Co4VSc3 in No. 123
functional: r²SCAN
conventional cell volume: 113.2 Å³
number of formula units Z: 1

Ge5C in No. 69
functional: PBEsol
conventional cell volume: 966.6 Å³
number of formula units Z: 8

RuCrSr2O6 in No. 36
functional: PBE+U
conventional cell volume: 511.2 Å³
number of formula units Z: 4

Ga3Pt2 in No. 164
functional: r²SCAN
conventional cell volume (5 atoms): 81.90 Å³